Simulation summary

With r2SCAN+rVV10 with HSE06 band edges, we obtain for Fm-3m GeTe(100) on R-3m Sb2Te2Se(0001), fit 2 a band offset VBM(film) − VBM(substrate) of 0.403 eV and a band offset CBM(film) − CBM(substrate) of 0.478 eV.